Calculated properties

Crystal, Symmetry, Method, Remark, Magnetic moment [μB/formula unit]
Ni2Ag3, I4/mmm, AM05+SOC, another spin order may be lower, 0.94
K2CoPdF6, P4/mmm, DFT-LDA, "doubtful: a missing or small moment may come from starting with too little spin, or none; other calculations of this phase find no net moment", 2.59
rhombohedral Mg3V2B2O4, R-3m, r2SCAN meta-GGA, -, 0.00
hexagonal TiCd2, P6_3/mmc, DFT (PBEsol), another spin order may be lower, 1.45
orthorhombic LaCo2Pt2Si, Cmmm, r2SCAN meta-GGA, another spin order may be lower, 2.40
tetragonal CrNb4V2SiO20, P-4, r2SCAN+rVV10, -, 0.00
Na2Bi2US6, C2/m, r2SCAN+rVV10, -, 0.00
Hf3Nb2As3, P63/mcm, r2SCAN meta-GGA, -, 0.00
Ti2NbC2, C2/c, r2SCAN meta-GGA, -, 0.00
rhombohedral SrBi2InO6, R3, r2SCAN meta-GGA, -, 0.87
orthorhombic LaSnBi, Cmcm, r2SCAN meta-GGA, -, 0.00
tetragonal BaAcTe4, P4mm, r2SCAN+rVV10, -, 0.00
orthorhombic WMo2Se6, Cmcm, r2SCAN meta-GGA, -, 0.00
rhombohedral CuZnSi2O6, R3, DFT (PBEsol), another spin order may be lower, 1.0
orthorhombic copper silver sulfide, Cmcm, HSEsol, -, 0.00
inverse Heusler Mn2RuSn, F-43m, SCAN, other calculations of this phase find no net moment, 7.99
CdIn2GeSb4, I-42m, HSE06+D3, -, 0.00
tetragonal CdMnGe, P4/nmm, r2SCAN+rVV10, -, 0.00
chalcopyrite cadmium germanium diphosphide, -, optB86b-vdW, -, 0.00
Lu5Os3Ir8B2, P3m1, r2SCAN meta-GGA, the magnetic order is undecided, 0.00
cubic NpMn2, Fd-3m, PBEsol+SOC, "doubtful: the run may have ended in a false, metastable or unconverged electronic or spin state", 0.95
trigonal Nd2NCl2, P-3m1, r2SCAN+rVV10, 4f moments left out, 0.00
hexagonal MnIr3, P6_3/mmc, r2SCAN meta-GGA, not the ground state, 2.37
monoclinic La12Ni8O27, Cm, r2SCAN+U, -, 0.00